crystal & space group & system & method & remark & net magnetic moment μ [Bohr magnetons per atom] \\
\hline
orthorhombic TiS$_{2}$ & Cmce, no. 64 & - & rev-vdW-DF2 & - & 0.0 \\
orthorhombic MnFePtNi$_{3}$ & Pmmm, no. 47 & (1,1) superlattice & LDA & - & 1.2 \\
trigonal RuPoBr$_{6}$ & P$\bar{3}$1m, no. 162 & - & r2SCAN+rVV10 & - & 0.0 \\
cubic NiS & Fm$\bar{3}$m, no. 225 & - & r2SCAN+rVV10 & - & 0.0 \\
hexagonal NiRh$_{2}$Sb$_{3}$ & P$\bar{6}$m2, no. 187 & - & r2SCAN+rVV10 & - & 0.0 \\
tetragonal Na$_{3}$CrO$_{4}$ & I$\bar{4}$2m, no. 121 & - & PBEsol & - & 0.1 \\
monoclinic NbTeSe & P2$_{1}$/m, no. 11 & - & r2SCAN+rVV10 & the magnetic order is undecided & 0.0 \\
orthorhombic PtSnO$_{4}$ & Cmmm, no. 65 & - & r2SCAN & - & 0.0 \\